Simulation summary

compound; space group; method; remark; result
ScCr2Al4 intermetallic; I4/mmm; r²SCAN; -; "conventional cell volume (Z = 2) 224.7 Å³; volume per atom 16.05 Å³"
CdCuF4 (cadmium copper fluoride); P4/mmm; LDA; not the ground state; conventional cell volume (6 atoms) 66.56 Å³
Li2VF5 (lithium vanadium fluoride); C2/c; r²SCAN+U; -; "conventional cell volume 333.4 Å³; number of formula units Z 4"
Ti3Pb intermetallic; Cmcm; BEEF-vdW; -; conventional cell volume (Z = 4) 299.8 Å³
fcc silver; -; r²SCAN+rVV10; -; "conventional cell volume 68.10 Å³; number of atoms in the cell 4; volume per atom 17.02 Å³"
zirconium ditelluride; C2/m; PET-OMAD-S (machine-learned potential); -; "conventional cell volume (Z = 4) 307.8 Å³; volume per atom 25.65 Å³"
CaAg2ZnF8 (calcium silver zinc fluoride); P-1; r²SCAN; -; "conventional cell volume (Z = 1) 171.2 Å³; volume per atom 14.27 Å³"
Ca2Pd7ZnP3; I-4m2; r²SCAN; -; "conventional cell volume 434.2 Å³; number of atoms in the cell 26"
AuIn4 intermetallic; I4/mmm; GGA-PBE; -; conventional cell volume (Z = 2) 251.4 Å³
TlGaSeTe; P-6m2; PET-MAD-S 1.6+D3(BJ) (machine-learned potential); -; "conventional cell volume (Z = 2) 244.0 Å³; volume per atom 30.50 Å³"
Mg11Zn4VSe16 (magnesium zinc vanadium selenide); I4/mmm; r²SCAN; -; "conventional cell volume 1279 Å³; number of formula units Z 2"
K2H6GeO6; R-3; optPBE-vdW; -; "conventional cell volume (hexagonal axes, 45 atoms) 452.2 Å³; volume per atom 10.05 Å³"
PdSiBr7; P-1; r²SCAN+rVV10; -; "conventional cell volume 558.9 Å³; number of formula units Z 2; volume per atom 31.05 Å³"
TaWGe (tantalum tungsten germanide); P4/nmm; GGA-PBEsol; -; "conventional cell volume 96.92 Å³; number of formula units Z 2; volume per atom 16.15 Å³"
Y2PdInSi4 (yttrium palladium indium silicide); P4/mmm; GGA-PBEsol; -; "conventional cell volume 144.7 Å³; number of atoms in the cell 8"
SbGaO3; Cm; HSE; -; conventional cell volume (10 atoms) 132.0 Å³
strontium metasilicate; Cmcm; r²SCAN+rVV10; -; conventional cell volume (Z = 12) 883.2 Å³
In3BP3Sb; Amm2; r²SCAN; -; conventional cell volume (16 atoms) 380.2 Å³
SrPb2HgF8; Pmmm; r²SCAN; -; conventional cell volume (12 atoms) 194.3 Å³
Ag2TeBr6; R-3; MACE-MPA-0+D3(BJ) (machine-learned potential); -; "conventional cell volume (hexagonal axes) 775.5 Å³; number of atoms in the cell 27; volume per atom 28.72 Å³"
NiIr; R-3m; r²SCAN; -; "conventional cell volume (hexagonal axes, 12 atoms) 152.5 Å³; volume per atom 12.71 Å³"
VCo intermetallic; Pm-3m; r²SCAN; -; conventional cell volume (2 atoms) 24.10 Å³
Au2AgSb (gold silver antimonide); P4/mmm; PBEsol+D3(BJ); -; conventional cell volume (Z = 1) 81.32 Å³
Ba2SrWO6; Fm-3m; r²SCAN; -; conventional cell volume (Z = 4) 638.4 Å³
Fr2WOCl5; I4mm; r²SCAN; -; conventional cell volume (18 atoms) 565.9 Å³
wurtzite mercury selenide; P63mc; r²SCAN; -; conventional cell volume (Z = 2) 118.9 Å³
ZrTaIrSi2 (zirconium tantalum iridium silicide); F222; GGA-PBEsol; -; conventional cell volume (20 atoms) 327.8 Å³
TeSe3O; P1; r²SCAN; -; "conventional cell volume 277.5 Å³; number of atoms in the cell 10; volume per atom 27.75 Å³"
Ag2ZrTe3; C2/m; r²SCAN; -; "conventional cell volume (24 atoms) 687.6 Å³; volume per atom 28.65 Å³"
half-Heusler NiTiSb; -; GGA-PBEsol; -; conventional cell volume (Z = 4) 202.7 Å³
Ti5In2As; Fmmm; r²SCAN; -; conventional cell volume (Z = 4) 552.5 Å³
TeBr; C2/m; r²SCAN+D3(BJ); -; "conventional cell volume 531.1 Å³; number of formula units Z 8; volume per atom 33.20 Å³"